Computed values

Q: What does a learned potential, quasi-harmonic to first order, on a structure that the potential relaxed and DFT didn't give for LiRh₂P (lithium rhodium phosphide) (No. 225)?
A: The MLIP-predicted CLTE at T = 300 K, averaged over the three axes is 11.8 ×10⁻⁶ K⁻¹, the linear thermal expansivity α averaged over 300–1000 K with a machine-learned force field is 12.8 ×10⁻⁶ K⁻¹, the average Grüneisen parameter at 300 K from a machine-learning potential is 2.40, the (∂P/∂T)_V at 300 K from a machine-learned interatomic potential is 7.33 MPa/K, the MLIP-predicted coefficient of thermal expansion α_a at 300 K is 11.8 ×10⁻⁶ K⁻¹ and the b-axis CTE at 300 K (ML potential) is 11.8 ×10⁻⁶ K⁻¹.

Task: estimate the a learned potential, quasi-harmonic to first order, on a structure that the potential relaxed and DFT didn't result for Zn8I2O15 (P-31m).
Answer: MLIP-predicted CLTE at T = 300 K, averaged over the three axes 11.2 ×10⁻⁶ K⁻¹, linear thermal expansivity α averaged over 300–1000 K with a machine-learned force field 12.7 ×10⁻⁶ K⁻¹, average Grüneisen parameter at 300 K from a machine-learning potential 1.62, (∂P/∂T)_V at 300 K from a machine-learned interatomic potential 4.92 MPa/K, MLIP-predicted coefficient of thermal expansion α_a at 300 K 12.7 ×10⁻⁶ K⁻¹ and b-axis CTE at 300 K (ML potential) 12.7 ×10⁻⁶ K⁻¹

Task: estimate the a learned potential, quasi-harmonic to first order, on a structure that the potential relaxed and DFT didn't result for NaLaO2 (Fd-3m).
Answer: MLIP-predicted CLTE at T = 300 K, averaged over the three axes 19.8 ×10⁻⁶ K⁻¹, average Grüneisen parameter at 300 K from a machine-learning potential 1.90, (∂P/∂T)_V at 300 K from a machine-learned interatomic potential 4.22 MPa/K, MLIP-predicted coefficient of thermal expansion α_a at 300 K 19.8 ×10⁻⁶ K⁻¹, b-axis CTE at 300 K (ML potential) 19.8 ×10⁻⁶ K⁻¹ and α_c (300 K, MLIP) 19.8 ×10⁻⁶ K⁻¹

Q: What does PET-OMat, quasi-harmonic to first order (on a structure that the potential relaxed and DFT didn't) give for the Li-Ca-Al compound LiCa₂Al₃ (No. 194)?
A: The MLIP-predicted CLTE at T = 300 K, averaged over the three axes is 27.6 ×10⁻⁶ K⁻¹, the MLIP-predicted coefficient of thermal expansion α_a at 300 K is 3.0 ×10⁻⁶ K⁻¹, the b-axis CTE at 300 K (ML potential) is 3.0 ×10⁻⁶ K⁻¹ and the α_c (300 K, MLIP) is 76.8 ×10⁻⁶ K⁻¹.

Q: What does a learned potential, quasi-harmonic to first order, on a structure that the potential relaxed and DFT didn't give for CoNiAs₂ (cobalt nickel arsenide) (No. 58)?
A: The MLIP-predicted CLTE at T = 300 K, averaged over the three axes is 10.0 ×10⁻⁶ K⁻¹, the average Grüneisen parameter at 300 K from a machine-learning potential is 1.65, the (∂P/∂T)_V at 300 K from a machine-learned interatomic potential is 4.62 MPa/K, the MLIP-predicted coefficient of thermal expansion α_a at 300 K is 18.0 ×10⁻⁶ K⁻¹, the b-axis CTE at 300 K (ML potential) is 7.6 ×10⁻⁶ K⁻¹ and the α_c (300 K, MLIP) is 4.3 ×10⁻⁶ K⁻¹.

Task: estimate the a learned potential, quasi-harmonic to first order, on a structure that the potential relaxed and DFT didn't result for CaZr₄P₅ (calcium zirconium phosphide) (No. 87).
Answer: MLIP-predicted CLTE at T = 300 K, averaged over the three axes 8.4 ×10⁻⁶ K⁻¹, linear thermal expansivity α averaged over 300–1000 K with a machine-learned force field 9.1 ×10⁻⁶ K⁻¹, average Grüneisen parameter at 300 K from a machine-learning potential 1.63, (∂P/∂T)_V at 300 K from a machine-learned interatomic potential 3.17 MPa/K, MLIP-predicted coefficient of thermal expansion α_a at 300 K 8.1 ×10⁻⁶ K⁻¹ and b-axis CTE at 300 K (ML potential) 8.1 ×10⁻⁶ K⁻¹

Task: estimate the PET-MAD, quasi-harmonic to first order (on a structure that the potential relaxed and DFT didn't) result for LaPO4 (P6222).
Answer: MLIP-predicted CLTE at T = 300 K, averaged over the three axes 3.8 ×10⁻⁶ K⁻¹, linear thermal expansivity α averaged over 300–1000 K with a machine-learned force field 4.8 ×10⁻⁶ K⁻¹, average Grüneisen parameter at 300 K from a machine-learning potential 0.58, MLIP-predicted coefficient of thermal expansion α_a at 300 K 1.8 ×10⁻⁶ K⁻¹, b-axis CTE at 300 K (ML potential) 1.8 ×10⁻⁶ K⁻¹ and α_c (300 K, MLIP) 7.7 ×10⁻⁶ K⁻¹
When LaPO4 (monazite, P21/c) is measured, the linear thermal expansion coefficient is 10 10⁻⁶/K (dilatometry) and the linear thermal expansion coefficient is 10.5 10⁻⁶/K.

Q: What does a learned potential, quasi-harmonic to first order, on a structure that the potential relaxed and DFT didn't give for anti-Th3P4-type Y₄Sb₃?
A: The MLIP-predicted CLTE at T = 300 K, averaged over the three axes is 11.2 ×10⁻⁶ K⁻¹, the linear thermal expansivity α averaged over 300–1000 K with a machine-learned force field is 11.5 ×10⁻⁶ K⁻¹, the average Grüneisen parameter at 300 K from a machine-learning potential is 1.68, the (∂P/∂T)_V at 300 K from a machine-learned interatomic potential is 2.50 MPa/K, the MLIP-predicted coefficient of thermal expansion α_a at 300 K is 11.2 ×10⁻⁶ K⁻¹ and the b-axis CTE at 300 K (ML potential) is 11.2 ×10⁻⁶ K⁻¹.

Q: What does a learned potential, quasi-harmonic to first order, on a structure that the potential relaxed and DFT didn't give for TlCu₃Te₃ (thallium copper telluride) (No. 69)?
A: The MLIP-predicted CLTE at T = 300 K, averaged over the three axes is 14.7 ×10⁻⁶ K⁻¹, the average Grüneisen parameter at 300 K from a machine-learning potential is 0.91, the (∂P/∂T)_V at 300 K from a machine-learned interatomic potential is 1.48 MPa/K, the MLIP-predicted coefficient of thermal expansion α_a at 300 K is 20.1 ×10⁻⁶ K⁻¹, the b-axis CTE at 300 K (ML potential) is 18.0 ×10⁻⁶ K⁻¹ and the α_c (300 K, MLIP) is 6.1 ×10⁻⁶ K⁻¹.

Task: estimate the PET-OMAD, quasi-harmonic to first order (on a structure that the potential relaxed and DFT didn't) result for the Na-Cd-Bi compound NaCdBi (No. 216).
Answer: MLIP-predicted CLTE at T = 300 K, averaged over the three axes 24.4 ×10⁻⁶ K⁻¹, average Grüneisen parameter at 300 K from a machine-learning potential 1.66, MLIP-predicted coefficient of thermal expansion α_a at 300 K 24.4 ×10⁻⁶ K⁻¹, b-axis CTE at 300 K (ML potential) 24.4 ×10⁻⁶ K⁻¹ and α_c (300 K, MLIP) 24.4 ×10⁻⁶ K⁻¹

Task: estimate the a learned potential, quasi-harmonic to first order, on a structure that the potential relaxed and DFT didn't result for Nb₅GaSb₂ (niobium gallium antimonide) (No. 140).
Answer: MLIP-predicted CLTE at T = 300 K, averaged over the three axes 8.0 ×10⁻⁶ K⁻¹, linear thermal expansivity α averaged over 300–1000 K with a machine-learned force field 8.4 ×10⁻⁶ K⁻¹, average Grüneisen parameter at 300 K from a machine-learning potential 1.92, (∂P/∂T)_V at 300 K from a machine-learned interatomic potential 4.14 MPa/K, MLIP-predicted coefficient of thermal expansion α_a at 300 K 6.4 ×10⁻⁶ K⁻¹ and b-axis CTE at 300 K (ML potential) 6.4 ×10⁻⁶ K⁻¹

Task: estimate the a learned potential, quasi-harmonic to first order, on a structure that the potential relaxed and DFT didn't result for Ho₂MgZrAs₄ (holmium magnesium zirconium arsenide) (No. 123).
Answer: MLIP-predicted CLTE at T = 300 K, averaged over the three axes 11.3 ×10⁻⁶ K⁻¹, linear thermal expansivity α averaged over 300–1000 K with a machine-learned force field 11.7 ×10⁻⁶ K⁻¹, average Grüneisen parameter at 300 K from a machine-learning potential 1.66, (∂P/∂T)_V at 300 K from a machine-learned interatomic potential 2.96 MPa/K, MLIP-predicted coefficient of thermal expansion α_a at 300 K 11.7 ×10⁻⁶ K⁻¹ and b-axis CTE at 300 K (ML potential) 11.7 ×10⁻⁶ K⁻¹

Task: estimate the a learned potential, quasi-harmonic to first order, on a structure that the potential relaxed and DFT didn't result for MoFe₂B (molybdenum iron boride) (No. 63).
Answer: MLIP-predicted CLTE at T = 300 K, averaged over the three axes 7.1 ×10⁻⁶ K⁻¹, linear thermal expansivity α averaged over 300–1000 K with a machine-learned force field 8.0 ×10⁻⁶ K⁻¹, average Grüneisen parameter at 300 K from a machine-learning potential 1.49, (∂P/∂T)_V at 300 K from a machine-learned interatomic potential 4.86 MPa/K, MLIP-predicted coefficient of thermal expansion α_a at 300 K 9.1 ×10⁻⁶ K⁻¹ and b-axis CTE at 300 K (ML potential) 5.8 ×10⁻⁶ K⁻¹

Q: What does a learned potential, quasi-harmonic to first order, on a structure that the potential relaxed and DFT didn't give for V₅Ni₄P₄ (vanadium nickel phosphide) (No. 87)?
A: The MLIP-predicted CLTE at T = 300 K, averaged over the three axes is 8.5 ×10⁻⁶ K⁻¹, the linear thermal expansivity α averaged over 300–1000 K with a machine-learned force field is 9.4 ×10⁻⁶ K⁻¹, the average Grüneisen parameter at 300 K from a machine-learning potential is 1.75, the (∂P/∂T)_V at 300 K from a machine-learned interatomic potential is 5.29 MPa/K, the MLIP-predicted coefficient of thermal expansion α_a at 300 K is 7.1 ×10⁻⁶ K⁻¹ and the b-axis CTE at 300 K (ML potential) is 7.1 ×10⁻⁶ K⁻¹.

Task: estimate the a learned potential, quasi-harmonic to first order, on a structure that the potential relaxed and DFT didn't result for ZrCoC₂ (zirconium cobalt carbide) (No. 38).
Answer: MLIP-predicted CLTE at T = 300 K, averaged over the three axes 6.7 ×10⁻⁶ K⁻¹, linear thermal expansivity α averaged over 300–1000 K with a machine-learned force field 7.9 ×10⁻⁶ K⁻¹, average Grüneisen parameter at 300 K from a machine-learning potential 1.54, (∂P/∂T)_V at 300 K from a machine-learned interatomic potential 4.41 MPa/K, MLIP-predicted coefficient of thermal expansion α_a at 300 K 12.5 ×10⁻⁶ K⁻¹ and b-axis CTE at 300 K (ML potential) 0.6 ×10⁻⁶ K⁻¹

Q: What does PET-OMat, quasi-harmonic to first order, on a structure that the potential relaxed and DFT didn't give for Th₂Mo₂C₃ (thorium molybdenum carbide) (No. 12)?
A: The MLIP-predicted CLTE at T = 300 K, averaged over the three axes is 5.3 ×10⁻⁶ K⁻¹, the linear thermal expansivity α averaged over 300–1000 K with a machine-learned force field is 6.2 ×10⁻⁶ K⁻¹, the average Grüneisen parameter at 300 K from a machine-learning potential is 1.22 and the (∂P/∂T)_V at 300 K from a machine-learned interatomic potential is 2.53 MPa/K.